Computed values

Calculations on Ba3HfTi2N6 (C2/m) with r2SCAN yield a unit cell volume (48 atoms) of 796.8 Å³.
With r2SCAN, we obtain for rock-salt yttrium monotelluride (Fm-3m, #225) a unit cell volume (8 atoms) of 234.5 Å³.
Calculations on Hf3CrN4 (R-3m, #166) with SevenNet-0 (machine-learned potential) yield a unit cell volume (hexagonal axes) of 261.4 Å³, a number of formula units Z of 3 and a volume per atom of 10.89 Å³.
Calculations on Cd2ZnTe3 (Cc) with r2SCAN yield a unit cell volume (Z = 4) of 788.4 Å³ and a volume per atom of 32.85 Å³.
With SevenNet-0 (machine-learned potential), we obtain for Ni5Ga2Sb (I4/mmm, #139) a unit cell volume (Z = 2) of 204.0 Å³.
Calculations on Mn2O3 (Iba2) with r2SCAN+U yield a unit cell volume (20 atoms) of 211.4 Å³.
Calculations on BaZn3Sb3 (P63/m) with r2SCAN+rVV10 yield a unit cell volume (14 atoms) of 428.4 Å³.
Calculations on CaZrO3 (calcium zirconate) (Imma, #74) with r2SCAN yield a unit cell volume (20 atoms) of 262.9 Å³.
With PBEsol, we obtain for Sc3GeTe2 (Immm, #71) a unit cell volume of 277.4 Å³, a number of formula units Z of 2 and a volume per atom of 23.11 Å³.
Calculations on TiCuGeAs (P4/nmm, #129) with r2SCAN+rVV10 yield a unit cell volume (Z = 2) of 119.9 Å³ and a volume per atom of 14.99 Å³.
With HSE06, we obtain for Mn5Ga2Pb (I-4m2, #119) (remark: not the ground state) a unit cell volume (16 atoms) of 293.2 Å³.
With r2SCAN, we obtain for InAlO (Pm, #6) a unit cell volume of 1179 Å³ and a number of atoms in the cell of 72.